Compound & Symmetry & Case & Method & Result \\
\hline
LaCuMnSe3 & P21/m & - & r²SCAN and HSE06 & static relative permittivity 20.0 \\
Cd3 Mg2 S4 Te1 & No. 119 & (1110) slab, top layer CdS, then Mg, from the bulk band edges & HSE06 hybrid DFT & surface ionization potential 5.73 eV \\
Ti1 V8 W3 & No. 156 & - & r2SCAN meta-GGA & average interband ε₂ between 800 and 2500 nm 47 \\
Cu1 Eu1 O2 & No. 166 & - & r²SCAN+U & interband absorption onset energy 0.65 eV; αs (opaque sample) 83 %; visible transmittance T_vis at a film thickness of 10 nm 92 %; width of the hyperbolic frequency range 0.00 eV; average interband ε₂ between 800 and 2500 nm 2.8 \\